Computed values

We ran PET-OMAD-S (machine-learned potential) on Sn₂SeTe (R-3m) and found that its unit cell volume (hexagonal axes) is 343.0 Å³ and its number of atoms in the cell is 12.

When mohite (dicopper tin trisulfide) is calculated with DFT-LDA, the unit cell volume (24 atoms) is 462.7 Å³.

When CuMo3Se3 (P63/m) is calculated with r2SCAN meta-GGA, the unit cell volume (14 atoms) is 301.7 Å³ and the volume per atom is 21.55 Å³.

When PdIn₂Au₂Sb (R3m) is calculated with DFT (PBEsol), the unit cell volume (hexagonal axes) is 397.9 Å³ and the number of atoms in the cell is 18.